{"compound": "CH6CaN2O10Re2", "space_group": "P-1", "method": "r²SCAN + SOC", "spin splitting of the valence band [meV]": 0.00, "spin-splitting parameter α of the valence band [eV Å]": 0.00, "conduction band spin-splitting energy [meV]": 0.00, "linear spin-splitting coefficient of the conduction band [eV Å]": 0.00}
{"compound": "C17H16HgO2S2", "space_group": "P21, monoclinic", "method": "r²SCAN + SOC", "spin splitting of the valence band [meV]": 2, "conduction band spin-splitting energy [meV]": 0.00}
{"compound": "C2H12FN6O3P", "space_group": "Cm, monoclinic", "method": "r²SCAN + SOC", "spin splitting of the valence band [meV]": 0.00, "conduction band spin-splitting energy [meV]": 0.00}
{"compound": "C5H6O6U", "space_group": "P21/c, monoclinic", "method": "r²SCAN + SOC", "spin splitting of the valence band [meV]": 0.00, "spin-splitting parameter α of the valence band [eV Å]": 0.00, "conduction band spin-splitting energy [meV]": 0.00, "linear spin-splitting coefficient of the conduction band [eV Å]": 0.00}
{"compound": "Ga2TeS4", "space_group": "I4/m, tetragonal", "method": "r²SCAN + SOC", "spin splitting of the valence band [meV]": 0.00, "spin-splitting parameter α of the valence band [eV Å]": 0.00, "conduction band spin-splitting energy [meV]": 0.00, "linear spin-splitting coefficient of the conduction band [eV Å]": 0.00}
{"compound": "BYNO (Ba2YNbO6)", "space_group": "I4/m, tetragonal", "method": "r²SCAN + SOC", "spin splitting of the valence band [meV]": 0.00, "spin-splitting parameter α of the valence band [eV Å]": 0.00, "conduction band spin-splitting energy [meV]": 0.00, "linear spin-splitting coefficient of the conduction band [eV Å]": 0.00}
{"compound": "calcium magnesium tungstate (Ca2MgWO6)", "space_group": "I4/m, tetragonal", "method": "r²SCAN + SOC", "spin splitting of the valence band [meV]": 0.00, "spin-splitting parameter α of the valence band [eV Å]": 0.00, "conduction band spin-splitting energy [meV]": 0.00, "linear spin-splitting coefficient of the conduction band [eV Å]": 0.00}
{"compound": "C14H28CdN2O12S2", "space_group": "P-1, triclinic", "method": "r²SCAN + SOC", "spin splitting of the valence band [meV]": 0.00, "spin-splitting parameter α of the valence band [eV Å]": 0.00, "conduction band spin-splitting energy [meV]": 0.00, "linear spin-splitting coefficient of the conduction band [eV Å]": 0.00}